{"compound": "Cs2CaSnO4", "space_group": "P21/m", "method": "r²SCAN", "formation energy [eV atom⁻¹]": -2.09}
{"compound": "Rb2PbF4", "space_group": "I4/mmm", "method": "r2SCAN+rVV10", "formation energy [eV atom⁻¹]": -2.71}
{"compound": "I-copper tungsten selenide", "method": "r²SCAN", "formation energy [eV atom⁻¹]": -0.40}
{"compound": "Lu2Cd3Sn3", "space_group": "R-3m", "method": "DFT-LDA", "formation energy [eV atom⁻¹]": -0.37}
{"compound": "Rb2CaSnPo4", "space_group": "P2/m", "method": "r2SCAN+rVV10", "formation energy [eV atom⁻¹]": -0.81}
{"compound": "barium titanium sulfide (BaTiS3)", "space_group": "Cc", "method": "r2SCAN+rVV10", "formation energy [eV atom⁻¹]": -1.98}
{"compound": "BaMg2Ir2", "space_group": "P4/mmm", "method": "GGA-PBEsol", "formation energy [eV atom⁻¹]": -0.17}
{"compound": "U2Ta6N9", "space_group": "C2/m", "method": "r²SCAN", "formation energy [eV atom⁻¹]": -1.37}
{"compound": "Tl4MoO5", "space_group": "I4", "method": "r²SCAN", "formation energy [eV atom⁻¹]": -1.34}
{"compound": "Zr4CdZn2", "space_group": "Cmmm", "method": "r²SCAN", "formation energy [eV atom⁻¹]": -0.20}
{"compound": "lead molybdate (PbMoO4)", "space_group": "Cmcm", "method": "r²SCAN", "formation energy [eV atom⁻¹]": -1.92, "expt.": "PbMoO4 (wulfenite, I41/a): formation enthalpy -1051.9 kJ/mol (298.15 K)"}
{"compound": "L12 Mn3Rh", "method": "GGA-PBE", "formation energy [eV atom⁻¹]": -0.09}
{"compound": "Ra4Ba2Au3As3", "space_group": "P-3m1", "method": "r2SCAN+rVV10", "formation energy [eV atom⁻¹]": -0.98}
{"compound": "Si2H(OH)", "space_group": "Cm", "method": "r2SCAN+rVV10", "formation energy [eV atom⁻¹]": -0.58}
{"compound": "CsRbV2H6", "space_group": "P-6m2", "method": "r2SCAN+rVV10", "formation energy [eV atom⁻¹]": -0.35}
{"compound": "AuZn2", "space_group": "Fm-3m", "method": "GGA-PBE", "formation energy [eV atom⁻¹]": -0.14}
{"compound": "PtCd2", "space_group": "P4/mmm", "method": "r²SCAN", "formation energy [eV atom⁻¹]": -0.37}
{"compound": "K3TlO3", "space_group": "C2/m", "method": "GGA-PBE", "formation energy [eV atom⁻¹]": -1.09}
{"compound": "LaAlH6", "space_group": "R-3m", "method": "r²SCAN", "formation energy [eV atom⁻¹]": -0.43}
{"compound": "KY2CuS4", "space_group": "Cmcm", "method": "r²SCAN", "formation energy [eV atom⁻¹]": -1.94}
{"compound": "V3B4", "space_group": "Immm", "method": "r²SCAN", "formation energy [eV atom⁻¹]": -0.88, "expt.": "formation enthalpy -486.6 kJ/mol (298 K)"}
{"compound": "SrCa3Zn2N4", "space_group": "Amm2", "method": "optB88-vdW", "remark": "doubtful: it includes the strain energy of another functional's geometry", "formation energy [eV atom⁻¹]": -0.86}
{"compound": "CsTbZnSe3", "space_group": "Cmcm", "method": "r2SCAN+rVV10", "formation energy [eV atom⁻¹]": -1.67}
{"compound": "La2Co3Ga", "space_group": "R-3m", "method": "r²SCAN", "formation energy [eV atom⁻¹]": -0.07}
{"compound": "GaBPSb", "space_group": "P3m1", "method": "GGA-PBEsol", "formation energy [eV atom⁻¹]": -0.01}
{"compound": "Cu2AlBS4", "space_group": "I-4", "method": "r2SCAN+rVV10", "formation energy [eV atom⁻¹]": -0.70}
{"compound": "Na2Pd3Se4", "space_group": "Immm", "method": "r²SCAN", "formation energy [eV atom⁻¹]": -0.69}
{"compound": "Cr2Se2ICl", "space_group": "Pmm2", "method": "r2SCAN+rVV10", "formation energy [eV atom⁻¹]": -0.94}
{"compound": "α-molybdenum diboride", "method": "r²SCAN", "formation energy [eV atom⁻¹]": -0.27, "expt.": "formation enthalpy -96.3 kJ/mol (hexagonal, 298 K)"}
{"compound": "NiRu3Rh2", "space_group": "P-62m", "method": "r²SCAN", "formation energy [eV atom⁻¹]": 0.09}
{"compound": "Cs2Ga2Se5", "space_group": "C2/c", "method": "GGA-PBE", "formation energy [eV atom⁻¹]": -0.89}
{"compound": "LaBi2O4Cl", "space_group": "R-3m", "method": "r²SCAN", "formation energy [eV atom⁻¹]": -2.15}